DFT results

Zr₆MnSn₂ (#189) was studied in DFT-LDA, where its DOS near EF (about ±0.2 eV) equals 1.129 states/eV per atom. Within DFT-LDA, a (101) thin film of Ti₂WSi₂ (ca. 11 Å thick, in the ordered crystal's own setting, outermost Ti sites occupied by Nb) is found to have a DOS near EF (about ±0.2 eV) of 0.530 states/eV per atom. Sr5La (P4/mmm) was studied in r2SCAN-L, where its DOS near EF (about ±0.2 eV) equals 1.588 states/eV per atom. Within vdW-DF3-opt1, ZrVNb₂N₄ (#25) (in the unit cell of ZrTaNb₂N₄) is found to have a DOS near EF (about ±0.2 eV) of 0.482 states/eV per atom. IrAgZn4Si2 (P-6m2) was studied in mBEEF, where its DOS near EF (about ±0.2 eV) equals 0.251 states/eV per atom. Sr₂Au (#58) was studied in DFT (PBEsol), where its DOS near EF (about ±0.2 eV) equals 0.582 states/eV per atom, its Hill shear modulus equals 9.95 GPa, its Hill-averaged Young's modulus equals 26.11 GPa, its polycrystalline Poisson's ratio ν (Hill average) equals 0.312, its polycrystalline longitudinal sound velocity equals 2.653 km/s and its speed of sound (shear waves, polycrystal) equals 1.385 km/s. Within AM05, YCuAl4Ge2 (R-3m) is found to have a DOS near EF (about ±0.2 eV) of 0.175 states/eV per atom. Within BEEF-vdW, ZrNi3Si2 (P6/mmm) is found to have a DOS near EF (about ±0.2 eV) of 0.920 states/eV per atom, a spin polarization near the Fermi level of -18.80 % and a maximum site-projected spin moment of 0.239 μ_B. Within PBEsol+SOC, a (110) thin film of CrIr₄ (~8 Å thick ({210} of the parent cubic lattice)) is found to have a DOS near EF (about ±0.2 eV) of 1.322 states/eV per atom, a maximum site-projected spin moment of 0.913 μ_B and a magnitude of the largest atomic orbital magnetic moment of 0.049 μ_B. ZrCu₂Ga (#225) (-0.75% axial strain in the [111] direction) was studied in SCAN+rVV10, where its DOS near EF (about ±0.2 eV) equals 0.269 states/eV per atom, its average vF equals 8.182 10⁵ m/s, its strain energy Es equals -0.200 meV/atom and its uniaxial stress σ (positive in tension) equals -0.582 GPa. The (111) surface of ZrCd3 (Pm-3m) (7.5 Å film) was studied in HSE03, where its DOS near EF (about ±0.2 eV) equals 0.851 states/eV per atom. Nb₈Fe (#69) (pressurized to 8 GPa) was studied in r2SCAN meta-GGA, where its DOS near EF (about ±0.2 eV) equals 0.917 states/eV per atom. Within DFT (PBEsol), Ca₂Ni₃As (#166) is found to have a DOS near EF (about ±0.2 eV) of 0.553 states/eV per atom, a Hill shear modulus of 45.69 GPa, a Hill-averaged Young's modulus of 119.1 GPa, an elastic stiffness c11 of 177.8 GPa, an elastic stiffness c12 of 59.78 GPa and an elastic stiffness c13 of 66.06 GPa. Within r2SCAN meta-GGA, a (001)-oriented VW surface (#227) (thickness t = 12.2 Å) is found to have a DOS near EF (about ±0.2 eV) of 0.890 states/eV per atom, a spin polarization near the Fermi level of 28.28 % and a maximum site-projected spin moment of 2.177 μ_B. TaPd (#129) (+1.6% axial strain in the [100] direction) was studied in SCAN, where its DOS near EF (about ±0.2 eV) equals 0.506 states/eV per atom, its average vF equals 4.887 10⁵ m/s, its strain energy Es equals 1.165 meV/atom and its uniaxial stress σ (positive in tension) equals 1.509 GPa. TaZr2TiN4 (Cmmm) was studied in mTASK, where its DOS near EF (about ±0.2 eV) equals 0.377 states/eV per atom. LuNb2Al4 (I4/mmm) (+2% biaxial strain in the (001) plane) was studied in HSE06 hybrid DFT, where its DOS near EF (about ±0.2 eV) equals 0.362 states/eV per atom, its strain energy Es equals 12.33 meV/atom and its half-trace of the in-plane stress tensor (compression negative) equals 5.161 GPa. a (110)-oriented Sr₂InSn surface (#225) (thickness t = 5.6 Å) was studied in r2SCAN meta-GGA (remark: doubtful), where its DOS near EF (about ±0.2 eV) equals 0.667 states/eV per atom. Ta₄Pd (#69) was studied in r2SCAN meta-GGA, where its DOS near EF (about ±0.2 eV) equals 0.958 states/eV per atom. Within HSE06 hybrid DFT, W₃TiN₄ (#156) is found to have a DOS near EF (about ±0.2 eV) of 0.354 states/eV per atom. CoPt3 (Pm-3m) (+1.5% biaxial strain in the (001) plane) was studied in r2SCAN+SOC, where its DOS near EF (about ±0.2 eV) equals 0.790 states/eV per atom, its maximum site-projected spin moment equals 2.273 μ_B and its magnitude of the largest atomic orbital magnetic moment equals 0.073 μ_B. In the lab, unstrained CoPt3 (Cu3Au type, Pm-3m) shows an ordered moment of 1.64 μB (for Co, atomically ordered). Within HSE06 hybrid DFT, MnFe₃ (#221) is found to have a DOS near EF (about ±0.2 eV) of 0.645 states/eV per atom, a spin polarization near the Fermi level of -66.66 % and a maximum site-projected spin moment of 3.910 μ_B. Ta₂MnRu (#123) was studied in DFT-LDA, where its DOS near EF (about ±0.2 eV) equals 0.922 states/eV per atom, its average vF equals 2.959 10⁵ m/s and its maximum site-projected spin moment equals 0.000 μ_B. Within HSE03, V₉Cu (#65) is found to have a DOS near EF (about ±0.2 eV) of 1.050 states/eV per atom. Within HISS, Pd₃AuSn₂ (#164) is found to have a DOS near EF (about ±0.2 eV) of 0.229 states/eV per atom. Within HSE06 hybrid DFT, GaAl₃AsBi₃ (#156) (in the unit cell of GaAl₃AsSb₃) is found to have a DOS near EF (about ±0.2 eV) of 0.032 states/eV per atom. Within DFT (PBEsol), Co4NiCu (P3m1) is found to have a DOS near EF (about ±0.2 eV) of 1.002 states/eV per atom, a spin polarization near the Fermi level of -67.97 % and a maximum site-projected spin moment of 1.623 μ_B. TiIr₂Ga (#139) ([001] axis strained by -3%, remaining dimensions unchanged) was studied in HSE12s, where its DOS near EF (about ±0.2 eV) equals 0.185 states/eV per atom, its average vF equals 8.932 10⁵ m/s, its strain energy Es equals 17.70 meV/atom and its uniaxial stress σ (positive in tension) equals -13.80 GPa. Within SOGGA11, WCoGe (P63mc) is found to have a DOS near EF (about ±0.2 eV) of 0.830 states/eV per atom. Within r2SCAN meta-GGA, Zr₄RuPd (#123) is found to have a DOS near EF (about ±0.2 eV) of 0.768 states/eV per atom. ordered Sn₀.₃Si₀.₇ (#119) (-1.5% equibiaxial strain in (001)) was studied in r2SCAN+rVV10, where its DOS near EF (about ±0.2 eV) equals 0.122 states/eV per atom, its strain energy Es equals 4.757 meV/atom and its half-trace of the in-plane stress tensor (compression negative) equals -2.077 GPa. Within HSE06 hybrid DFT, YScAu₂Ge₂ (#156) (remark: doubtful: the average over energy may be far from the value at the Fermi level itself, and can even change the other way) is found to have a DOS near EF (about ±0.2 eV) of 0.208 states/eV per atom.